r2SCAN run on Nb2Cr3Mn (P63/mmc, No. 194) finished: average net Bader charge per Nb atom = 0.72 e, average net Bader charge per Cr atom = -0.30 e, average net Bader charge per Mn atom = -0.54 e
r2SCAN run on Zr3Pd2Al (P4/mmm, No. 123) finished: average net Bader charge per Zr atom = 1.13 e, average net Bader charge per Pd atom = -1.29 e, average net Bader charge per Al atom = -0.81 e
r2SCAN+rVV10 run on NaSrAcCl6 (P42nm, No. 102) finished: average net Bader charge per Na atom = 0.89 e, average net Bader charge per Sr atom = 1.64 e, average net Bader charge per Ac atom = 2.28 e, average net Bader charge per Cl atom = -0.80 e
r2SCAN run on Cu2AgGa8 (C2/m) finished: average net Bader charge per Cu atom = -0.26 e, average net Bader charge per Ag atom = -0.16 e, average net Bader charge per Ga atom = 0.09 e
r2SCAN run on Sr2Co2As2N (C2/m, No. 12) finished: average net Bader charge per Sr atom = 1.42 e, average net Bader charge per Co atom = 0.40 e, average net Bader charge per As atom = -1.10 e, average net Bader charge per N atom = -1.42 e
r2SCAN run on Gd3IO8 (Cmcm) finished: average net Bader charge per Gd atom = 2.21 e, average net Bader charge per I atom = 3.68 e, average net Bader charge per O atom = -1.29 e
r2SCAN run on Au5ZnIn (Cmcm, No. 63) finished: average net Bader charge per Au atom = -0.31 e, average net Bader charge per Zn atom = 0.66 e, average net Bader charge per In atom = 0.90 e
r2SCAN run on CrFe2GaN (C2/m, No. 12) finished: average net Bader charge per Cr atom = 0.86 e, average net Bader charge per Fe atom = 0.53 e, average net Bader charge per Ga atom = -0.34 e, average net Bader charge per N atom = -1.58 e
r2SCAN run on SrMgPd2Zn2 (P-3m1) finished: average net Bader charge per Sr atom = 1.40 e, average net Bader charge per Mg atom = 1.57 e, average net Bader charge per Pd atom = -1.30 e, average net Bader charge per Zn atom = -0.18 e
r2SCAN run on Sc2PdPt (Fm-3m, No. 225) finished: average net Bader charge per Sc atom = 1.64 e, average net Bader charge per Pd atom = -1.30 e, average net Bader charge per Pt atom = -1.99 e
r2SCAN run on TiPdZn (P4/nmm) finished: average net Bader charge per Ti atom = 0.87 e, average net Bader charge per Pd atom = -1.06 e, average net Bader charge per Zn atom = 0.23 e
r2SCAN run on La2OsO5 (I4/m) finished: average net Bader charge per La atom = 2.20 e, average net Bader charge per Os atom = 1.75 e, average net Bader charge per O atom = -1.23 e
r2SCAN run on La2Si (C2/m, No. 12) finished: average net Bader charge per La atom = 0.77 e, average net Bader charge per Si atom = -1.54 e
r2SCAN run on Y2ZrIn (P4/mmm, No. 123) finished: average net Bader charge per Y atom = 1.11 e, average net Bader charge per Zr atom = -0.26 e, average net Bader charge per In atom = -1.96 e
r2SCAN run on ErRu2Ge2 (I4/mmm, No. 139) finished: average net Bader charge per Er atom = 1.73 e, average net Bader charge per Ru atom = -0.68 e, average net Bader charge per Ge atom = -0.19 e
r2SCAN run on Ta4Pt2C (Fd-3m, No. 227) finished: average net Bader charge per Ta atom = 1.34 e, average net Bader charge per Pt atom = -1.65 e, average net Bader charge per C atom = -2.08 e